Simulation summary

PET-OMat-S (machine-learned potential) run on monoclinic YInGeS4 (P2_1, monoclinic), Zr incorporated on the Y sublattice, 1 in 4 finished: energy of substitution = 1.5 eV